Formula; Space group; Method; Electronic DOS at the Fermi energy [per eV per atom]
Cu₂LaZn₉; I4₁/amd, tetragonal; r2SCAN meta-GGA; 0.23
CrN; P-6m2; r2SCAN meta-GGA; 0.37
AsC₂Nb₄Sn; P6̄m2, hexagonal; r2SCAN meta-GGA; 0.46
Zr4VN4; I4/m; r2SCAN meta-GGA; 0.18
Ba₄Bi₃O₁₂Sc; Im3̄m, cubic; r2SCAN meta-GGA; 0.20
Cu₃Ga₂; C2/m, monoclinic; r2SCAN meta-GGA; 0.26
Ga₂IrSn; Cmcm, orthorhombic; r2SCAN meta-GGA; 0.29
La₂MnNZn; P4/mmm, tetragonal; r2SCAN meta-GGA; 0.29
Cl₆KPt; C2/c, monoclinic; r²SCAN+rVV10; 0.54
CaLu2; Fd-3m; r2SCAN meta-GGA; 1.30
ZnMnSnS4; Imma; r2SCAN meta-GGA; 0.056
Mg₆Sr₂Zn; C2/m, monoclinic; r2SCAN meta-GGA; 0.51
Sc₂Y₃Zn₃; Immm, orthorhombic; r2SCAN meta-GGA; 1.19
AlCFe₂Mn; C2/m, monoclinic; r2SCAN meta-GGA; 0.32
V4Pd5; I4/mmm; r2SCAN meta-GGA; 0.64
Rh₄RuV₄; I4/mmm, tetragonal; r2SCAN meta-GGA; 0.88